Within r2SCAN + spin-orbit coupling, LaAg₂BiO₂Se₂ (#99) (remark: The undoped crystal's own electrons and holes change the coefficient by 10 μV/K or more up to 10¹⁸ per cm³ at 600 K and up to 10²⁰ at 900 K, and the second set's often at heavier doping and lower temperature too. Those values, of which some even have their sign reversed, hang on the gap, and on giving electrons and holes the same relaxation time. r2SCAN usually makes a gap too narrow. HSE06 gives these bands a gap of 0.92 eV) is found to have an intrinsic a-axis conductivity per unit relaxation time (σa/τ) at room temperature of 9.6e-05 ×10¹⁸ per Ω m s, an intrinsic a-axis conductivity per unit relaxation time (σa/τ) at T = 600 K of 0.062 ×10¹⁸ per Ω m s, an intrinsic a-axis conductivity per unit relaxation time (σa/τ) at T = 900 K of 0.64 ×10¹⁸ per Ω m s, an intrinsic σ/τ along c at room temperature of 2.3e-05 ×10¹⁸ per Ω m s, an intrinsic σ/τ along c at 600 K of 0.015 ×10¹⁸ per Ω m s and an intrinsic σ/τ along c at 900 K of 0.14 ×10¹⁸ per Ω m s.
Within r2SCAN + spin-orbit coupling, SrGaSbO (#186) is found to have an intrinsic conductivity normalised by the relaxation time τ at 600 K of 9.4e-05 ×10¹⁸ per Ω m s and an intrinsic conductivity normalised by the relaxation time τ at 900 K of 0.0080 ×10¹⁸ per Ω m s.
Within r2SCAN + spin-orbit coupling, PtTi₃S₈ (#166) (remark: The undoped crystal's own electrons and holes change the coefficient by 10 μV/K or more up to 10¹⁹ per cm³ at 600 K and up to 10²⁰ at 900 K, and the second set's often at heavier doping and lower temperature too. Those values hang on the gap, and on giving electrons and holes the same relaxation time. r2SCAN usually makes a gap too narrow. HSE06 gives these bands a gap of 0.74 eV) is found to have an intrinsic conductivity normalised by the relaxation time τ at room temperature of 0.011 ×10¹⁸ per Ω m s, an intrinsic conductivity normalised by the relaxation time τ at 600 K of 0.47 ×10¹⁸ per Ω m s and an intrinsic conductivity normalised by the relaxation time τ at 900 K of 2.4 ×10¹⁸ per Ω m s.
Within r2SCAN + spin-orbit coupling, CrB-type strontium monosilicide (#63) (remark: The undoped crystal's own electrons and holes change the coefficient by 10 μV/K or more up to 10²¹ per cm³ at 300 K, up to 10²¹ at 600 K and up to 10²¹ at 900 K, and the second set's often at heavier doping and lower temperature too. Those values, of which some even have their sign reversed, hang on the overlap, and on giving electrons and holes the same relaxation time. r2SCAN can close a real gap) is found to have an intrinsic a-axis conductivity per unit relaxation time (σa/τ) at room temperature of 91 ×10¹⁸ per Ω m s, an intrinsic a-axis conductivity per unit relaxation time (σa/τ) at T = 600 K of 91 ×10¹⁸ per Ω m s, an intrinsic a-axis conductivity per unit relaxation time (σa/τ) at T = 900 K of 93 ×10¹⁸ per Ω m s, a relaxation-time-normalized electrical conductivity of the undoped crystal parallel to the b axis at room temperature of 42 ×10¹⁸ per Ω m s, a relaxation-time-normalized electrical conductivity of the undoped crystal parallel to the b axis at 600 K of 43 ×10¹⁸ per Ω m s and a relaxation-time-normalized electrical conductivity of the undoped crystal parallel to the b axis at 900 K of 44 ×10¹⁸ per Ω m s.
Within r2SCAN + spin-orbit coupling, CuAuTeSe₃ (#11) (remark: The undoped crystal's own electrons and holes change the coefficient by 10 μV/K or more up to 10¹⁹ per cm³ at 300 K, up to 10²⁰ at 600 K and up to 10²⁰ at 900 K, and the second set's often at heavier doping and lower temperature too. Those values, of which some even have their sign reversed, hang on the gap, and on giving electrons and holes the same relaxation time. r2SCAN usually makes a gap too narrow. HSE06 gives these bands a gap of 0.37 eV) is found to have an electrical conductivity divided by relaxation time (undoped, third-best conducting axis, 300 K) of 0.49 ×10¹⁸ per Ω m s, an electrical conductivity divided by relaxation time (undoped, third-best conducting axis, 600 K) of 1.9 ×10¹⁸ per Ω m s and an electrical conductivity divided by relaxation time (undoped, third-best conducting axis, 900 K) of 3.6 ×10¹⁸ per Ω m s.
Cu₂CdSiSe₃S (#8) was studied in r2SCAN + spin-orbit coupling (remark: The undoped crystal's own electrons and holes change the coefficient by 10 μV/K or more up to 10¹⁸ per cm³ at 900 K, and the second set's often at heavier doping and lower temperature too. Those values hang on the gap, and on giving electrons and holes the same relaxation time. r2SCAN usually makes a gap too narrow. HSE06 gives these bands a gap of 1.64 eV), where its ratio of electrical conductivity to relaxation time along the highest-conductivity axis at 600 K without doping equals 0.0010 ×10¹⁸ per Ω m s, its ratio of electrical conductivity to relaxation time along the highest-conductivity axis at 900 K without doping equals 0.036 ×10¹⁸ per Ω m s, its intrinsic conductivity per relaxation time σ/τ at 600 K along the second most conductive axis equals 0.00094 ×10¹⁸ per Ω m s, its intrinsic conductivity per relaxation time σ/τ at 900 K along the second most conductive axis equals 0.035 ×10¹⁸ per Ω m s, its electrical conductivity divided by relaxation time (undoped, third-best conducting axis, 600 K) equals 0.00085 ×10¹⁸ per Ω m s and its electrical conductivity divided by relaxation time (undoped, third-best conducting axis, 900 K) equals 0.031 ×10¹⁸ per Ω m s.
Within HSE06 + spin-orbit coupling, AlSiS (#166) is found to have an intrinsic conductivity normalised by the relaxation time τ at 900 K of 0.0015 ×10¹⁸ per Ω m s.
Within HSE06 + spin-orbit coupling, OsAl2 (I4/mmm) is found to have an intrinsic conductivity normalised by the relaxation time τ at 600 K of 0.00050 ×10¹⁸ per Ω m s and an intrinsic conductivity normalised by the relaxation time τ at 900 K of 0.029 ×10¹⁸ per Ω m s.
Within r2SCAN + spin-orbit coupling, cadmium uranate (CdUO₄) (#65) (remark: The holes are so heavy that they may hop rather than move in bands, which the calculation assumes) is found to have an intrinsic conductivity normalised by the relaxation time τ at 900 K of 9.8e-05 ×10¹⁸ per Ω m s.
Li₂IrIn (#216) was studied in r2SCAN + spin-orbit coupling (remark: The undoped crystal's own electrons and holes change the coefficient by 10 μV/K or more up to 10²¹ per cm³ at 300 K, up to 10²¹ at 600 K and up to 10²¹ at 900 K, and the second set's often at heavier doping and lower temperature too. Those values, of which some even have their sign reversed, hang on the overlap, and on giving electrons and holes the same relaxation time. HSE06 gives these bands no gap), where its intrinsic conductivity normalised by the relaxation time τ at room temperature equals 690 ×10¹⁸ per Ω m s, its intrinsic conductivity normalised by the relaxation time τ at 600 K equals 680 ×10¹⁸ per Ω m s and its intrinsic conductivity normalised by the relaxation time τ at 900 K equals 680 ×10¹⁸ per Ω m s.
CaAg₂GeSe₄ (#23) was studied in HSE06 + spin-orbit coupling, where its intrinsic σ/τ along c at room temperature equals 5.5e-06 ×10¹⁸ per Ω m s, its intrinsic σ/τ along c at 600 K equals 0.0073 ×10¹⁸ per Ω m s and its intrinsic σ/τ along c at 900 K equals 0.11 ×10¹⁸ per Ω m s.
Within r2SCAN + spin-orbit coupling, DyIrSi3 (I4mm) (remark: The undoped crystal's own electrons and holes change the coefficient by 10 μV/K or more up to 10²¹ per cm³ at 300 K, up to 10²¹ at 600 K and up to 10²¹ at 900 K, and the second set's often at heavier doping and lower temperature too. Those values hang on the overlap, and on giving electrons and holes the same relaxation time. In the DFT code and without spin-orbit coupling, HSE06 gives these bands no gap) is found to have an intrinsic conductivity normalised by the relaxation time τ at room temperature of 340 ×10¹⁸ per Ω m s, an intrinsic conductivity normalised by the relaxation time τ at 600 K of 340 ×10¹⁸ per Ω m s and an intrinsic conductivity normalised by the relaxation time τ at 900 K of 340 ×10¹⁸ per Ω m s.